Calculated properties

r2SCAN meta-GGA gives YZr2Ni (P4mm, tetragonal) a states at the Fermi level of 0.72 per eV per atom.

r2SCAN meta-GGA gives Ta4Ru5Sn (P4/mmm, tetragonal) a states at the Fermi level of 0.80 per eV per atom.

r2SCAN meta-GGA gives ZnGa5Bi (P4/mmm) a states at the Fermi level of 0.37 per eV per atom.

r2SCAN meta-GGA predicts that Hf4Co3Al16 (P4/mmm) has a states at the Fermi level of 0.32 per eV per atom.

r2SCAN meta-GGA predicts that TiNb5Sb2 (P-4m2, tetragonal) has a states at the Fermi level of 0.97 per eV per atom.

r2SCAN meta-GGA gives Mg3Pt7 (C2/m, monoclinic) a states at the Fermi level of 0.61 per eV per atom.

r2SCAN meta-GGA predicts that ordered SrIn1.5Al0.5 (Cm, monoclinic) has a states at the Fermi level of 0.26 per eV per atom.

r2SCAN meta-GGA predicts that Ag7Au2Al2 (C2/m, monoclinic) has a states at the Fermi level of 0.26 per eV per atom.

r2SCAN meta-GGA gives La2AgSn (Fm-3m) a states at the Fermi level of 0.44 per eV per atom.

r2SCAN meta-GGA gives MgPt2 (I41/amd, tetragonal) a states at the Fermi level of 0.37 per eV per atom.

r2SCAN+rVV10 predicts that SrCaNi (P21/m, monoclinic) has a states at the Fermi level of 0.78 per eV per atom.

r2SCAN meta-GGA predicts that CaCu2Zn5 (Immm, orthorhombic) has a states at the Fermi level of 0.38 per eV per atom.